Simulation summary

crystal; space group; method; result
Cd3ZnS4; R-3m; MACE-MPA-0 (machine-learned potential); "cell volume V (hexagonal axes) 475.2 Å³; number of formula units Z 3"
antifluorite lithium telluride; Fm-3m; r²SCAN; "cell volume V 276.1 Å³; number of formula units Z 4; volume per atom 23.01 Å³"